Simulation summary

C1 Ca1 N2 (No. 166), point defect V_Ca
functional: r2SCAN with HSE06 band edges
emission FWHM at room temperature for electron capture in charge state -1: 0.58 eV

Ag1 In1 O8 W2 (No. 13), point defect H_i
functional: r2SCAN with HSE06 band edges
photoluminescence linewidth at room temperature for recombination of a valence-band hole with the defect in charge state 0: 0.58 eV

ordered BeSnAs1.5P0.5 (No. 5), point defect Cr_Sn
functional: r2SCAN with HSE06 band edges
emission FWHM at room temperature for electron capture in charge state 0: 0.25 eV

MgZn2O3 (Imm2), Cr on Mg's site
functional: r2SCAN with HSE06 band edges
remark: further charges may be stable
photoluminescence linewidth at room temperature for recombination of a valence-band hole with the defect in charge state +1: 0.71 eV

2H-WS2, point defect Cr_W
functional: r2SCAN+rVV10 with HSE06 band edges
photoluminescence linewidth at room temperature for recombination of a valence-band hole with the defect in charge state -1: 0.20 eV

4H-SiC, vanadium atom occupying a silicon lattice site, site 2a at 0 0 0
functional: DD-RSH-CAM
photoluminescence linewidth at room temperature for recombination of a valence-band hole with the defect in charge state -1: 0.46 eV

ordered Mg0.25Zn0.75Se (No. 121), point defect V_Zn, site 4d at 0 0.5 0.25
functional: r2SCAN with HSE06 band edges
remark: further charges may be stable
emission FWHM at room temperature for electron capture in charge state -1: 0.36 eV

cubic InP (No. 216), point defect W_In
functional: DD-RSH-CAM
photoluminescence linewidth at room temperature for recombination of a valence-band hole with the defect in charge state 0: 0.20 eV

RbDyO2 (R-3m), Dy on Rb's site
functional: r2SCAN with HSE06 band edges
remark: further charges may be stable
photoluminescence linewidth at room temperature for recombination of a valence-band hole with the defect in charge state +1: 0.66 eV

chalcopyrite ZnGeAs2, point defect Ge_Zn
functional: r2SCAN with HSE06 band edges
photoluminescence linewidth at room temperature for recombination of a valence-band hole with the defect in charge state +1: 0.24 eV

Bi1 In1 S3 (No. 62), point defect S_i
functional: r2SCAN+rVV10 with HSE06 band edges
remark: further charges may be stable
emission FWHM at room temperature for electron capture in charge state +4: 0.46 eV

C-type Sc2O3, point defect Zr_Sc, site 8a at 0 0 0
functional: HSE06
photoluminescence linewidth at room temperature for recombination of a valence-band hole with the defect in charge state 0: 0.68 eV

wurtzite ZnO (No. 186), point defect N_i
functional: HSE06
remark: further charges may be stable
photoluminescence linewidth at room temperature for recombination of a valence-band hole with the defect in charge state 0: 0.78 eV

O6 Si2 Zr1 (No. 15), point defect V_O, site 8f at 0.14 0.5 0.96
functional: r2SCAN with HSE06 band edges
remark: further charges may be stable
photoluminescence linewidth at room temperature for recombination of a valence-band hole with the defect in charge state -1: 0.77 eV

anatase TiO2 (No. 141), point defect La_Ti
functional: r2SCAN with HSE06 band edges
emission FWHM at room temperature for electron capture in charge state 0: 0.72 eV

Ga4 O8 Ti1 (No. 12), point defect N_O, site 4i at 0.35 0 0.54
functional: r2SCAN with HSE06 band edges
emission FWHM at room temperature for electron capture in charge state 0: 0.67 eV